compound & space group & functional & result \\
\hline
ThVB₄ & Cmmm, #65 & DFT-r2SCAN & unit cell volume 264.7 Å³; number of atoms in the cell 24 \\
V₃Fe₄Cu & Cmmm, #65 & DFT-r2SCAN & unit cell volume 192.8 Å³; number of atoms in the cell 16; volume per atom 12.05 Å³ \\
TlAuI₆ & C2/m, #12 & DFT-HSE06 & cell volume 762.2 Å³; number of atoms in the cell 16 \\
MoP & P-6m2 & DFT-PBE & unit cell volume (2 atoms) 29.13 Å³ \\
K2H2Se & C2/c & PBEsol+SOC & unit-cell volume 442.3 Å³; number of formula units Z 4; volume per atom 22.11 Å³ \\
Ge₂C₃ & R3̄m, #166 & DFT (LDA) & volume of the unit cell (hexagonal axes) 317.3 Å³; number of formula units Z 6 \\
Au₂HfCl₄F₂ & Fmmm, #69 & r2SCAN+rVV10 & unit cell volume 863.3 Å³; number of formula units Z 4; volume per atom 23.98 Å³ \\
PbBr & I4/mmm & r2SCAN+rVV10 & conventional cell volume 282.3 Å³; number of formula units Z 4 \\
L21 NbRu₂Al & - & DFT (LDA) & unit cell volume (Z = 4) 225.3 Å³ \\
AlGa₂P₃ & P3m1, #156 & DFT-PBEsol & cell volume (6 atoms) 121.4 Å³ \\
LaYInGe & Amm2, #38 & r2SCAN+SOC & volume of the unit cell 222.6 Å³; number of formula units Z 2; volume per atom 27.82 Å³ \\
BaCaPd4As4 & I4/mmm & DFT-PBEsol & unit cell volume 397.5 Å³; number of atoms in the cell 20 \\
Ca₂La₂Ru & P4/mmm, #123 & PET-OMAD-S (machine-learned potential) & cell volume (Z = 1) 172.0 Å³ \\
AuAsO₄ & C2/c, #15 & MACE-MPA-0+D3(BJ) (machine-learned potential) & cell volume V 378.8 Å³; number of formula units Z 4 \\
PbMgF₄ & Pmn2₁, #31 & DFT-PBE & volume of the conventional unit cell (12 atoms) 164.6 Å³; volume per atom 13.72 Å³ \\
YTa₂Ru₃ & P3̄m1, #164 & DFT-r2SCAN & unit cell volume 100.8 Å³; number of atoms in the cell 6 \\
NbCrN & P4/nmm & DFT-r2SCAN & conventional cell volume 66.62 Å³; number of atoms in the cell 6 \\
CaMg5P4 & P-3m1 & DFT (LDA) & unit cell volume (10 atoms) 195.4 Å³ \\
SrZnGe₂O₆ & R3̄, #148 & r2SCAN+D3(BJ)-ATM & unit cell volume (hexagonal axes, Z = 3) 394.5 Å³ \\
GdBi₁₅Te₁₆Se₁₆ & P1, #1 & r2SCAN+rVV10 & volume of the conventional unit cell (48 atoms) 1512 Å³ \\
Ti₄Al₂O & P3̄m1, #164 & DFT-r2SCAN & cell volume V (Z = 1) 102.2 Å³ \\
Ba₂RuO₆ & Cmcm, #63 & DFT-r2SCAN & volume of the unit cell (72 atoms) 1038 Å³ \\
Na2MgSn & P63/mmc & WC & unit cell volume (8 atoms) 221.2 Å³ \\
ScTi4In5 & P4/mmm & PET-OMat-S (machine-learned potential) & cell volume V 198.4 Å³; number of formula units Z 1; volume per atom 19.84 Å³ \\
AgAl & P213 & OFR2 & conventional cell volume (Z = 4) 130.7 Å³; volume per atom 16.33 Å³ \\
Ga₃Al₂N₃Sb₂ & R3m, #160 & DFT-PBEsol & unit cell volume (hexagonal axes, 30 atoms) 495.1 Å³; volume per atom 16.50 Å³ \\
InSe & C2/m, #12 & vdW-DF2 & cell volume V (24 atoms) 805.7 Å³ \\
LiFeF₆ & R3̄, #148 & DFT-r2SCAN & conventional cell volume (hexagonal axes) 270.0 Å³; number of formula units Z 3 \\
SrAgSeCl & P4/nmm, #129 & DFT-r2SCAN & unit cell volume (8 atoms) 195.0 Å³ \\
LaPd₂Au & P4/mmm, #123 & r2SCAN+D3(BJ)-ATM+SOC & unit cell volume (Z = 1) 77.01 Å³ \\
CsFeBr₄ & P4/mmm, #123 & DFT-PBEsol & unit cell volume (6 atoms) 206.7 Å³ \\
Cs3IrF6 & C2/m & DFT-HSE06 & unit cell volume 441.0 Å³; number of atoms in the cell 20 \\